Simulation summary

GdRhZn (Pnma) | DFT (r2SCAN) (remark: metallic, and in good metals electrons carry most of the heat) | B/G ratio 3.40 | longitudinal speed of sound 3.94 km s⁻¹ | transverse elastic wave velocity vt 1.81 km s⁻¹ | average sound velocity 2.04 km s⁻¹ | Debye temp. 228 K | lower limit of lattice thermal conductivity 0.59 W/mK
Pt₆ZnSb (P4/mmm) | DFT (r2SCAN) (remark: metallic, and in good metals electrons carry most of the heat) | B/G ratio 3.38 | longitudinal speed of sound 4.16 km s⁻¹ | transverse elastic wave velocity vt 1.92 km s⁻¹ | average sound velocity 2.16 km s⁻¹ | Debye temp. 257 K | lower limit of lattice thermal conductivity 0.71 W/mK
ScHfCuZn (P4mm) | DFT (r2SCAN) (remark: metallic, and in good metals electrons carry most of the heat) | B/G ratio 2.39 | longitudinal speed of sound 4.42 km s⁻¹ | transverse elastic wave velocity vt 2.29 km s⁻¹ | average sound velocity 2.56 km s⁻¹ | Debye temp. 294 K | lower limit of lattice thermal conductivity 0.74 W/mK
VCoPt₂ (P4/mmm) | DFT (r2SCAN) (remark: metallic, and in good metals electrons carry most of the heat) | B/G ratio 1.73 | longitudinal speed of sound 5.07 km s⁻¹ | transverse elastic wave velocity vt 2.90 km s⁻¹ | average sound velocity 3.22 km s⁻¹ | Debye temp. 400 K | lower limit of lattice thermal conductivity 1.1 W/mK
Sr₂GaRhO₅ (Cmc2₁) | DFT (r2SCAN) | B/G ratio 1.86 | longitudinal speed of sound 5.51 km s⁻¹ | transverse elastic wave velocity vt 3.08 km s⁻¹ | average sound velocity 3.43 km s⁻¹ | Debye temp. 437 K | lower limit of lattice thermal conductivity 1.2 W/mK
CeVOTe₂ (C2/m) | DFT (r2SCAN) (remark: metallic, and in good metals electrons carry most of the heat) | B/G ratio 1.88 | longitudinal speed of sound 4.01 km s⁻¹ | transverse elastic wave velocity vt 2.24 km s⁻¹ | average sound velocity 2.49 km s⁻¹ | Debye temp. 262 K | lower limit of lattice thermal conductivity 0.59 W/mK
scheelite-type AgReO₄ | DFT (r2SCAN) | B/G ratio 3.74 | longitudinal speed of sound 3.03 km s⁻¹ | transverse elastic wave velocity vt 1.35 km s⁻¹ | average sound velocity 1.52 km s⁻¹ | Debye temp. 188 K | lower limit of lattice thermal conductivity 0.55 W/mK
Ag₂Se (P4/nmm) | r2SCAN+rVV10 | B/G ratio 2.58 | longitudinal speed of sound 2.68 km s⁻¹ | transverse elastic wave velocity vt 1.35 km s⁻¹ | average sound velocity 1.52 km s⁻¹ | Debye temp. 158 K | lower limit of lattice thermal conductivity 0.37 W/mK [lab value: Ag2Se (P212121): Debye temperature = 141 K (298 K)]
ZrPd₇Sb₂ (I4/mmm) | DFT (r2SCAN) (remark: metallic, and in good metals electrons carry most of the heat) | B/G ratio 3.16 | longitudinal speed of sound 4.56 km s⁻¹ | transverse elastic wave velocity vt 2.15 km s⁻¹ | average sound velocity 2.42 km s⁻¹ | Debye temp. 275 K | lower limit of lattice thermal conductivity 0.72 W/mK
Sr3Ag3Au2 (Cmcm) | DFT (r2SCAN) (remark: metallic, and in good metals electrons carry most of the heat) | B/G ratio 2.19 | longitudinal speed of sound 2.84 km s⁻¹ | transverse elastic wave velocity vt 1.51 km s⁻¹ | average sound velocity 1.69 km s⁻¹ | Debye temp. 168 K | lower limit of lattice thermal conductivity 0.36 W/mK
CsICl2 (R-3m) | r2SCAN+rVV10 | B/G ratio 1.82 | longitudinal speed of sound 2.61 km s⁻¹ | transverse elastic wave velocity vt 1.47 km s⁻¹ | average sound velocity 1.64 km s⁻¹ | Debye temp. 150 K | lower limit of lattice thermal conductivity 0.29 W/mK
Cu₂PdGa (P4/mmm) | DFT (r2SCAN) (remark: metallic, and in good metals electrons carry most of the heat) | B/G ratio 3.65 | longitudinal speed of sound 4.76 km s⁻¹ | transverse elastic wave velocity vt 2.13 km s⁻¹ | average sound velocity 2.40 km s⁻¹ | Debye temp. 304 K | lower limit of lattice thermal conductivity 0.91 W/mK
Ca₂GeP₂ (P2₁/c) | DFT (r2SCAN) | B/G ratio 1.60 | longitudinal speed of sound 5.48 km s⁻¹ | transverse elastic wave velocity vt 3.20 km s⁻¹ | average sound velocity 3.55 km s⁻¹ | Debye temp. 373 K | lower limit of lattice thermal conductivity 0.82 W/mK
Mg₂C₃ (C2/m) | DFT (r2SCAN) | B/G ratio 1.70 | longitudinal speed of sound 8.97 km s⁻¹ | transverse elastic wave velocity vt 5.15 km s⁻¹ | average sound velocity 5.72 km s⁻¹ | Debye temp. 770 K | lower limit of lattice thermal conductivity 2.2 W/mK
CsHoCoSe₃ (Cmcm) | r2SCAN+rVV10 | B/G ratio 1.60 | longitudinal speed of sound 3.12 km s⁻¹ | transverse elastic wave velocity vt 1.82 km s⁻¹ | average sound velocity 2.02 km s⁻¹ | Debye temp. 196 K | lower limit of lattice thermal conductivity 0.40 W/mK
Ca₂Ge₃O₈ (C2/m) | DFT (r2SCAN) | B/G ratio 2.32 | longitudinal speed of sound 7.07 km s⁻¹ | transverse elastic wave velocity vt 3.70 km s⁻¹ | average sound velocity 4.14 km s⁻¹ | Debye temp. 544 K | lower limit of lattice thermal conductivity 1.6 W/mK
NaH3Se2O6 (P21/c) | DFT (r2SCAN) | B/G ratio 1.50 | longitudinal speed of sound 3.54 km s⁻¹ | transverse elastic wave velocity vt 2.10 km s⁻¹ | average sound velocity 2.33 km s⁻¹ | Debye temp. 303 K | lower limit of lattice thermal conductivity 0.82 W/mK
MnNi₅ (Amm2) | DFT (r2SCAN) (remark: metallic, and in good metals electrons carry most of the heat) | B/G ratio 2.28 | longitudinal speed of sound 5.86 km s⁻¹ | transverse elastic wave velocity vt 3.08 km s⁻¹ | average sound velocity 3.45 km s⁻¹ | Debye temp. 461 K | lower limit of lattice thermal conductivity 1.4 W/mK
YScAu (Pnma) | DFT (r2SCAN) (remark: metallic, and in good metals electrons carry most of the heat) | B/G ratio 2.73 | longitudinal speed of sound 3.97 km s⁻¹ | transverse elastic wave velocity vt 1.97 km s⁻¹ | average sound velocity 2.21 km s⁻¹ | Debye temp. 228 K | lower limit of lattice thermal conductivity 0.53 W/mK
BaPtSbO₆ (P312) | DFT (r2SCAN) | B/G ratio 2.63 | longitudinal speed of sound 4.74 km s⁻¹ | transverse elastic wave velocity vt 2.38 km s⁻¹ | average sound velocity 2.67 km s⁻¹ | Debye temp. 318 K | lower limit of lattice thermal conductivity 0.84 W/mK
Zr₅Mn₄Cu (P4/mmm) | DFT (r2SCAN) (remark: metallic, and in good metals electrons carry most of the heat) | B/G ratio 2.15 | longitudinal speed of sound 4.66 km s⁻¹ | transverse elastic wave velocity vt 2.49 km s⁻¹ | average sound velocity 2.79 km s⁻¹ | Debye temp. 312 K | lower limit of lattice thermal conductivity 0.76 W/mK
Mg2CoF6 (R3) | r2SCAN+U | B/G ratio 1.87 | longitudinal speed of sound 5.79 km s⁻¹ | transverse elastic wave velocity vt 3.23 km s⁻¹ | average sound velocity 3.60 km s⁻¹ | Debye temp. 468 K | lower limit of lattice thermal conductivity 1.3 W/mK
Ti₈C₂N (C2/m) | DFT (r2SCAN) (remark: metallic, and in good metals electrons carry most of the heat) | B/G ratio 1.79 | longitudinal speed of sound 7.84 km s⁻¹ | transverse elastic wave velocity vt 4.43 km s⁻¹ | average sound velocity 4.93 km s⁻¹ | Debye temp. 611 K | lower limit of lattice thermal conductivity 1.6 W/mK
NaCu₂(SeO₄)₂(OH)₂ (C2/m) | DFT (r2SCAN) | B/G ratio 1.94 | longitudinal speed of sound 4.48 km s⁻¹ | transverse elastic wave velocity vt 2.48 km s⁻¹ | average sound velocity 2.76 km s⁻¹ | Debye temp. 365 K | lower limit of lattice thermal conductivity 1.0 W/mK